compound; space group; system; method; remark; result
InGaSe3; Cc; -; r²SCAN+rVV10; -; calculated energy gap 1.28 eV
Ir3Cu; R-3m; -; r2SCAN; -; "Ir-5d N(EF) per eV per Ir atom 0.80; Cu-3d N(EF) per eV per Cu atom 0.20"
Cs2TiF5; Pmmm; -; r²SCAN+U; -; volume 22.4 A^3/atom
In2TeSe; R-3m; Cl replacing Se (Cl_Se), 1 in 7; PET-OMat-S (machine-learned potential); -; substitution energy E_sub -0.63 eV
B1 KH; -; -; HSEsol; -; calculated energy gap 4.35 eV
TiCoRuCu; F-43m; -; PBEsol+DMFT; -; "largest lasting magnetic moment of any d shell in the paramagnetic regime 0.400 μ_B; max. d-shell μ_inst 1.576 μ_B; ratio of the quasiparticle effective mass to the band mass 1.337"
Sn4(C2O4)(PO4)2; P21/c; -; r2SCAN; -; "C44 20.4 GPa; C55 28.8 GPa; C66 10.5 GPa; C15 -7.0 GPa; C25 -5.1 GPa; C35 -9.7 GPa"
AgBi4F13; I-4; F vacancy (V_F), site 8g at 0.07 0.36 0.89; r²SCAN with HSE06 band edges; further charges may be stable; free-to-bound emission linewidth at 300 K (hole capture in charge state -1) 0.70 eV
TiTaPtAl3(010) slab; Amm2; 11.6 Å film; r2SCAN; -; "average nearest-neighbor distance 2.705 Å; slab thickness d between the centres of the outermost atoms 9.839 Å; minimum nearest-neighbour distance 2.621 Å"
In2Ga5PAs6; R3m; -; r2SCAN; -; formation energy per atom -0.41 eV per atom
NaTlIn2Cl4; P2/m; -; r2SCAN; -; me* 0.50 m₀
Ta4GeB; P4/nbm; -; r2SCAN; -; formation energy per atom -0.43 eV per atom